Computed values

crystal & space group & system & theory & result \\
\hline
Zn2Hg2SeTe3 & No. 156 & -2.4% biaxial strain in the (10-10) plane, other dimensions held & Stillinger-Weber (force field) & wavenumber of the lowest-lying optical phonon at the Brillouin zone centre (negative if imaginary) 33.09 cm-1 \\
m-ZrO2 & - & Nb_Zr-V_O associate & r2SCAN meta-GGA & (+3/+2) charge transition level above the VBM 2.41 eV; (+2/+1) charge transition level above the VBM 2.89 eV; (+1/0) charge transition level above the VBM 3.26 eV; (0/−1) charge transition level above the VBM 3.83 eV; (−1/−2) charge transition level above the VBM 4.28 eV; (−2/−3) charge transition level above the VBM 4.41 eV \\